Computed values

r2SCAN run on Y2Pt3Al4Ge in P-4m2 finished: field gradient Vzz (Y) = 5.14 ×10²¹ V/m², field gradient's asymmetry (Y) = 0.51, field gradient Vzz (Ge) = -11.5 ×10²¹ V/m², field gradient's asymmetry (Ge) = 0.00, quadrupole coupling size (Ge) = 54.6 MHz, highest NQR line (Ge) = 9.10 MHz
r2SCAN run on BaIr2In9 in P6/mmm, neutral Ir vacancy, Ir-rich finished: formation energy = 1.4 eV
HSE06 run on NH4V3O7 in P-1, triclinic finished: sizes of the largest moments within atomic spheres (V) = 0.72 μB
r2SCAN with spin–orbit coupling run on lanthanum zinc germanide (La2Zn6Ge3) in P-62m, hexagonal, n-type conduction (remark: The undoped crystal's own electrons and holes change the coefficient by 10 μV/K or more up to 10²¹ per cm³ at 300 K, up to 10²¹ at 600 K and up to 10²¹ at 900 K, and the second set's often at heavier doping and lower temperature too. Those values hang on the overlap, and on giving electrons and holes the same relaxation time. r2SCAN can close a real gap. HSE06 gives these bands no gap) finished: Seebeck coefficient at 900 K (doping 1e+18 per cm³) = -25 μV/K, Seebeck coefficient at 900 K (doping 1e+19 per cm³) = -26 μV/K, Seebeck coefficient at 900 K (doping 1e+20 per cm³) = -34 μV/K, Seebeck coefficient at 900 K (doping 1e+21 per cm³) = -51 μV/K
r2SCAN run on Pd6SiSb2 in P-62m finished: resistivity times mean free path along worst axis = 21.7 ×10⁻¹⁶ Ω m²
r2SCAN run on yttrium copper germanide (Y2CuGe) in P2_1/m, monoclinic finished: formation energy = -0.7 eV/atom
r2SCAN+rVV10 run on cubic Sc3InN(100)/cubic KCl(100) junction, fit 2 finished: shortest distance across = 2.96 Å, interface dipole = 1.83 eV
r2SCAN run on Ca-Zn-Al compound Ca2ZnAl in Fm-3m, cubic finished: elastic constant (C11) = 50.9 GPa, elastic constant (C12) = 31.9 GPa, elastic constant (C44) = 43.1 GPa
r2SCAN+rVV10 run on Ca2LaIr in Cmcm finished: plasma frequency = 1.80 eV, rms Fermi velocity = 2.99 ×10⁵ m/s, resistivity times mean free path = 48.6 ×10⁻¹⁶ Ω m², lowest plasma frequency = 1.63 eV, highest plasma frequency = 1.89 eV, resistivity times mean free path along best axis = 41.0 ×10⁻¹⁶ Ω m²
r2SCAN run on Ba-Ni-Zn compound Ba2NiZn2 in R-3m, rhombohedral finished: electrons per atom (filled shells, Ba 5p) = 6.0, band centre from the Fermi level (filled shells, Ba 5p) = -14.49 eV, electrons per atom (filled shells, Ni 3d) = 9.1, band centre from the Fermi level (filled shells, Ni 3d) = -1.47 eV, electrons per atom (filled shells, Zn 3d) = 10, band centre from the Fermi level (filled shells, Zn 3d) = -7.36 eV
r2SCAN run on LaCu2ZnAl in I-4m2 finished: mean Bader charge (La) = 1.51 e, mean Bader charge (Cu) = -1.12 e, mean Bader charge (Zn) = -0.20 e, mean Bader charge (Al) = 0.93 e
r2SCAN+U run on magnesium zinc vanadium oxide (Mg14ZnVO16) in Pmmm, orthorhombic finished: electrons per atom (filled shells, Zn 3d) = 9.9, band centre from the valence band top (filled shells, Zn 3d) = -7.01 eV, electrons per atom (filled shells, V 3d) = 3.6, band centre from the valence band top (filled shells, V 3d) = -1.10 eV, electrons per atom (filled shells, O 2p) = 5.5, band centre from the valence band top (filled shells, O 2p) = -4.96 eV
r2SCAN run on Zr-Ta-Fe compound ZrTaFe in Amm2, orthorhombic finished: states at the Fermi level per eV per atom of its element (Zr 4d) = 0.64, states at the Fermi level per eV per atom of its element (Ta 5d) = 0.63, states at the Fermi level per eV per atom of its element (Fe 3d) = 0.54
r2SCAN run on scandium copper arsenide (Sc6CuAs2) in P-62m, hexagonal finished: mean interband ε2 from 800 to 2500 nm = 22
GFN1-xTB (tight binding) run on Al2In2BP5 in Cm, monoclinic, +2.4% (010) biaxial strain, out-of-plane dimension fixed finished: energy relative to the unstrained cell = 13.37 meV/atom, mean in-plane stress, positive in tension = 4.028 GPa
r2SCAN run on filled skutterudite Ru4YP12 finished: electrons per atom (filled shells, Y 4d) = 1.9, band centre from the Fermi level (filled shells, Y 4d) = -3.85 eV, electrons per atom (filled shells, Ru 4d) = 7.4, band centre from the Fermi level (filled shells, Ru 4d) = -2.49 eV, electrons per atom (filled shells, P 3p) = 3.4, band centre from the Fermi level (filled shells, P 3p) = -3.98 eV
r2SCAN run on Sr-Zn-In compound SrZnIn4 in Cmcm, orthorhombic finished: plasma frequency = 4.97 eV, rms Fermi velocity = 8.18 ×10⁵ m/s, resistivity times mean free path = 17.5 ×10⁻¹⁶ Ω m², lowest plasma frequency = 4.49 eV, highest plasma frequency = 5.42 eV, resistivity times mean free path along best axis = 15.5 ×10⁻¹⁶ Ω m²
r2SCAN run on cesium gallium fluoride (Cs3GaF7) in P4/mbm, tetragonal finished: calculated whole band gap of the insulating spin = 7.68 eV
r2SCAN run on PbBrF in P4/nmm finished: nearest neighbours (Pb–F) = 2.55 Å, nearest neighbours (Pb–Br) = 3.20 Å
r2SCAN with HSE06 band edges run on Sb3Tc in contact with Al2O3 (remark: a learned potential made the glass; doubtful) finished: hole barrier = 3.678 eV
r2SCAN with spin–orbit coupling run on Sr2CdAs2 in Cmc21, holes (remark: The undoped crystal's own electrons and holes change the coefficient by 10 μV/K or more up to 10¹⁸ per cm³ at 900 K, and the second set's often at heavier doping and lower temperature too. Those values hang on the gap, and on giving electrons and holes the same relaxation time. r2SCAN usually makes a gap too narrow. HSE06 gives these bands a gap of 1.19 eV) finished: highest power factor over relaxation time (with a coefficient of at least 100 microvolt per K, 300 K) = 3.9 ×10¹⁰ W/(m K² s)
r2SCAN+rVV10 run on a-Ge38.1Sb9.52Te52.38 (remark: a learned potential made the glass) finished: harmonic heat capacity (500 K) = 0.233 J/(g K), harmonic heat capacity (600 K) = 0.233 J/(g K)
r2SCAN with spin–orbit coupling run on manganese platinum oxide (Mn3PtO8) in R-3m, rhombohedral finished: orbital moments (spins along c, Pt) = 0.019 μB, orbital moments (spins along a, Mn) = -0.010 μB, orbital moments (spins along a, Pt) = -0.001 μB
r2SCAN run on Ca4Ag2AuIn in R-3m finished: nearest neighbours (Ca–Au) = 3.07 Å, nearest neighbours (Ca–Ag) = 3.12 Å, nearest neighbours (Ca–In) = 3.25 Å